Calculated properties

rhombohedral Al3As3Ga4Sb4 (space group R3m) by MACE-MPA-0 (machine-learned potential) -> cell volume V (hexagonal axes) 1133 Å³, number of atoms in the cell 42
LiMn5Au3 (space group C2) by r2SCAN -> unit-cell volume (36 atoms) 559.8 Å³
hexagonal Na3Bi (space group P63/mmc) by MACE-MPA-0+D3(BJ) (machine-learned potential) -> volume of the conventional unit cell (Z = 2) 237.2 Å³
tetragonal GaInN2 (space group I-42d) by r2SCAN -> volume of the unit cell 213.1 Å³, number of formula units Z 4, volume per atom 13.32 Å³
monoclinic CdHg4STe6Zn2 (space group Cm) by PBEsol -> volume of the conventional unit cell (28 atoms) 867.0 Å³
trigonal CMoNTa (space group P3m1) by optB88-vdW -> conventional cell volume (4 atoms) 43.18 Å³
MoFe5 (space group P-62m) by PBEsol -> cell volume 64.72 Å³, number of atoms in the cell 6
L12 Co3Pt by EAM (force field) -> unit cell volume 47.45 Å³, number of formula units Z 1
chalcopyrite AsGa2P (space group I-42d) by PET-OMAD-S (machine-learned potential) -> conventional cell volume 341.6 Å³, number of formula units Z 4, volume per atom 21.35 Å³
orthorhombic Ag2Al2CoTi (space group Amm2) by PET-OMat-S (machine-learned potential) (remark: doubtful: it relaxed to a cell whose proportions differ from the given one's by over 8%) -> unit cell volume (Z = 2) 183.5 Å³
Hg2O7Sb2 pyrochlore by PBEsol -> cell volume V (Z = 8) 1127 Å³
orthorhombic BaBeO4Pb (space group Pnma) by r2SCAN -> cell volume 412.2 Å³, number of atoms in the cell 28
SnOBr2 (space group C2/m) by r²SCAN+rVV10 -> unit-cell volume 385.1 Å³, number of atoms in the cell 16
hexagonal C3MoN3Ti4V (space group P6_3mc) by r2SCAN -> unit-cell volume 230.4 Å³, number of atoms in the cell 24
tetragonal Al3Cr4Nb (space group P4/mmm) by rVV10 -> volume of the unit cell 115.0 Å³, number of formula units Z 1
D022-Ga3Ti by PBE -> conventional cell volume (Z = 2) 127.4 Å³
tetragonal AlBi2In (space group P-4m2) by rSCAN -> volume of the unit cell 142.4 Å³, number of formula units Z 1, volume per atom 35.59 Å³
tetragonal Al3InN4 (space group I4/mmm) by PBEsol -> cell volume 152.4 Å³, number of formula units Z 2
monoclinic Ge4O9Sr (space group C2) by HSE06 -> unit-cell volume 351.7 Å³, number of formula units Z 2
hexagonal Ba3ClF12ISr4 (space group P-6) by r2SCAN -> conventional cell volume (21 atoms) 380.5 Å³
monoclinic BiCd5Cu12Ge5InTe24 (space group C2) by HSEsol -> unit cell volume (Z = 2) 2735 Å³, volume per atom 28.49 Å³
Al3P2As (space group I-4m2) by PBEsol -> volume of the unit cell 255.0 Å³, number of formula units Z 2, volume per atom 21.25 Å³
monoclinic As6Ge2NbTa (space group Cm) by r²SCAN+rVV10 -> unit cell volume 406.8 Å³, number of formula units Z 2
orthorhombic Al11RuTa4 (space group C222) by LDA -> cell volume V (32 atoms) 486.2 Å³
orthorhombic CdKNaTe2 (space group Cccm) by r2SCAN -> conventional cell volume 701.8 Å³, number of formula units Z 4
monoclinic AsITe (space group C2) by rev-vdW-DF2 -> unit-cell volume (24 atoms) 781.8 Å³
cubic Re4TaZr3 (space group Im-3m) by r2SCAN -> conventional cell volume (Z = 2) 277.3 Å³
tetragonal MgO4Zn3 (space group P-4m2) by HSE06 -> conventional cell volume 95.22 Å³, number of formula units Z 1
monoclinic CoS8Ti4 (space group C2/m) by r2SCAN -> unit cell volume 458.9 Å³, number of atoms in the cell 26
orthorhombic IrLi3O4 (space group Cmmm) by SevenNet-l3i5 (machine-learned potential) (remark: not the ground state) -> volume of the conventional unit cell (Z = 2) 149.2 Å³, volume per atom 9.326 Å³
orthorhombic HfO6Pb2Zr (space group Pmm2) by PBEsol -> conventional cell volume (10 atoms) 142.8 Å³
orthorhombic PPtRu (space group Pnma) by r2SCAN -> unit cell volume (Z = 4) 174.5 Å³